{"compound": "Hf3Pt2Se10", "space_group": "C2/m", "method": "r2SCAN+D3(BJ)", "cell volume V (Z = 2) [Å³]": 726.4}
{"compound": "Hf2Re3Fe", "space_group": "R-3m", "method": "PBEsol", "unit-cell volume (hexagonal axes, Z = 3) [Å³]": 289.2, "volume per atom [Å³]": 16.07}
{"compound": "orthorhombic Mo2NbW5", "space_group": "Cmmm", "method": "PBEsol", "conventional cell volume (32 atoms) [Å³]": 505.3}
{"compound": "BaSn", "space_group": "Cmcm", "method": "LDA", "unit cell volume [Å³]": 295.5, "number of formula units Z": 4, "volume per atom [Å³]": 36.93}
{"compound": "hexagonal Fe2Se3O9", "space_group": "P63/m", "method": "PBEsol", "remark": "not the ground state", "volume of the unit cell (Z = 2) [Å³]": 395.4}
{"compound": "monoclinic Rh7Si6Te8", "space_group": "P21/c", "method": "r2SCAN+rVV10", "unit cell volume (42 atoms) [Å³]": 812.7, "volume per atom [Å³]": 19.35}
{"compound": "rutile titanium(IV) oxide", "method": "PBE", "volume of the conventional unit cell [Å³]": 64.19, "number of formula units Z": 2}
{"compound": "triclinic C12H10N2S2Sn", "space_group": "P-1", "method": "r2SCAN+rVV10", "unit cell volume (Z = 2) [Å³]": 613.4, "volume per atom [Å³]": 11.36}
{"compound": "tetragonal HfWO4", "space_group": "P4/nmm", "method": "PET-OMat-S (machine-learned potential)", "volume of the unit cell (Z = 2) [Å³]": 129.7}
{"compound": "tetragonal Eu2ZnO2Cl4", "space_group": "P-4m2", "method": "r²SCAN", "cell volume V (Z = 1) [Å³]": 190.1}
{"compound": "cubic ZrLi", "space_group": "Pm-3m", "method": "RPBE", "unit-cell volume (Z = 1) [Å³]": 39.24}
{"compound": "ScPt3H", "space_group": "Pm-3m", "method": "r²SCAN", "unit cell volume [Å³]": 66.20, "number of atoms in the cell": 5, "volume per atom [Å³]": 13.24}
{"compound": "rhombohedral InSnSb", "space_group": "R3m", "method": "SOGGA", "volume of the conventional unit cell (hexagonal axes) [Å³]": 504.2, "number of atoms in the cell": 18, "volume per atom [Å³]": 28.01}
{"compound": "wurtzite gallium monophosphide", "method": "LDA", "unit-cell volume (4 atoms) [Å³]": 78.81, "volume per atom [Å³]": 19.70}
{"compound": "monoclinic niobium(IV) telluride", "space_group": "Cm", "method": "LDA", "cell volume (6 atoms) [Å³]": 149.9}
{"compound": "rhombohedral CdIn4Sb4S", "space_group": "R3m", "method": "r²SCAN", "unit cell volume (hexagonal axes) [Å³]": 1003, "number of atoms in the cell": 30}
{"compound": "AuGa2Sb3As6", "space_group": "P3m1", "method": "rev-vdW-DF2", "unit cell volume (12 atoms) [Å³]": 340.4, "volume per atom [Å³]": 28.37}
{"compound": "cubic Sr2AlVO6", "space_group": "Fm-3m", "method": "PBEsol", "unit cell volume (Z = 4) [Å³]": 435.1, "volume per atom [Å³]": 10.88}
{"compound": "tetragonal TaVS5", "space_group": "I4mm", "method": "PET-OMat-S (machine-learned potential)", "conventional cell volume [Å³]": 450.0, "number of atoms in the cell": 14}
{"compound": "monoclinic NaPdZr2F11", "space_group": "C2/m", "method": "r²SCAN", "unit cell volume (30 atoms) [Å³]": 450.0, "volume per atom [Å³]": 15.00}
{"compound": "LaGaSe2", "space_group": "P21", "method": "rMS-RPBEl", "unit-cell volume (Z = 2) [Å³]": 202.8}
{"compound": "tetragonal Li2SiAs2", "space_group": "P-4m2", "method": "r²SCAN", "unit-cell volume (5 atoms) [Å³]": 91.90}
{"compound": "monoclinic Sb6STe8", "space_group": "C2/m", "method": "PET-OMat-S+D3(BJ) (machine-learned potential)", "conventional cell volume [Å³]": 924.8, "number of formula units Z": 2}
{"compound": "trigonal MgZn2Se2Te", "space_group": "P3m1", "method": "PBEsol", "unit cell volume (Z = 1) [Å³]": 153.5}
{"compound": "tetragonal SrAg2Al2", "space_group": "P4/nmm", "method": "HSE06", "volume of the unit cell [Å³]": 223.2, "number of formula units Z": 2}
{"compound": "Mg4ZnS5", "space_group": "I-4m2", "method": "PET-OMat-S (machine-learned potential)", "unit cell volume (20 atoms) [Å³]": 450.1}
{"compound": "hexagonal MoRuB", "space_group": "P-62m", "method": "r²SCAN", "conventional cell volume (Z = 3) [Å³]": 104.9}
{"compound": "CdZnGe2Sb4", "space_group": "I-4", "method": "LDA", "unit cell volume [Å³]": 459.6, "number of formula units Z": 2, "volume per atom [Å³]": 28.72}
{"compound": "cubic cupric selenide", "space_group": "Pa-3", "method": "r2SCAN+rVV10", "unit-cell volume [Å³]": 291.0, "number of atoms in the cell": 16}
{"compound": "orthorhombic Hf2NbAlC4", "space_group": "Pmmm", "method": "r2SCAN+SOC", "volume of the conventional unit cell [Å³]": 92.67, "number of atoms in the cell": 8}
{"compound": "Fe3Br5F2", "space_group": "P2/m", "method": "r2SCAN+U+rVV10", "volume of the unit cell [Å³]": 477.0, "number of atoms in the cell": 20}
{"compound": "Hf2ZrS6", "space_group": "C2/m", "method": "PET-OMat-S+D3(BJ) (machine-learned potential)", "unit-cell volume [Å³]": 389.1, "number of atoms in the cell": 18}